CdSn5Se6 in Cmm2, No. 35
functional: DFT-LDA
unit cell volume: 611.6 Å³
number of formula units Z: 2
volume per atom: 25.48 Å³

Au2PtZn4 in R-3m, No. 166
functional: PET-MAD-S 1.6 (machine-learned potential)
cell volume V (hexagonal axes): 343.1 Å³
number of atoms in the cell: 21

PbIBr in Pnma, No. 62
functional: r2SCAN+rVV10
unit cell volume (Z = 4): 403.6 Å³

Ca3Cd2P4 in C2/m, No. 12
functional: HSE06 hybrid DFT
cell volume V: 403.6 Å³
number of atoms in the cell: 18

Ba2YCu3O7 in Pmmm
functional: DFT-LDA
unit cell volume: 162.2 Å³
number of atoms in the cell: 13

zinc-blende GaN
functional: RPBE
volume of the unit cell: 96.32 Å³
number of formula units Z: 4

CoRhNi2Cu3 in P21/m, No. 11
functional: r2SCAN meta-GGA
volume of the unit cell: 162.4 Å³
number of atoms in the cell: 14
volume per atom: 11.60 Å³

Ga4AsN3 in P-43m
functional: GGA-PBEsol
cell volume (Z = 1): 110.5 Å³
volume per atom: 13.82 Å³

TlSeO4 in R32, No. 155
functional: HSE06 hybrid DFT
cell volume (hexagonal axes, Z = 6): 620.6 Å³

Ta2NbSi6 in C222, No. 21
functional: CHGNet 0.3.0 (machine-learned potential)
volume of the unit cell: 265.4 Å³
number of formula units Z: 2
volume per atom: 14.74 Å³

Cs2LiGaI6 in P4/mmm, No. 123
functional: PET-MAD-S 1.6 (machine-learned potential)
cell volume V: 399.3 Å³
number of atoms in the cell: 10

BeHg4Se5 in I-4, No. 82
functional: GGA-PBEsol
unit cell volume: 519.0 Å³
number of atoms in the cell: 20

LaRh2B2P in I4/mmm, No. 139
functional: r2SCAN-L
unit cell volume (Z = 2): 182.7 Å³

SnSi3 in Cmcm
functional: r2SCAN meta-GGA
unit-cell volume: 374.5 Å³
number of formula units Z: 4

fluorite PrO2
functional: GGA-PBEsol
conventional cell volume (Z = 4): 153.7 Å³

Ba6PdPt in P-31c, No. 163
functional: r2SCAN meta-GGA
unit-cell volume: 802.4 Å³
number of atoms in the cell: 16